Calculated properties

Task: estimate the HSEsol result for Cu16Zn8Si7PoTe32 in #111.
Answer: volume of the unit cell (Z = 1) 1691 Å³

Q: What does GGA-PBEsol give for Ta4AlGe in #97?
A: The volume of the unit cell is 199.2 Å³, the number of atoms in the cell is 12 and the volume per atom is 16.60 Å³.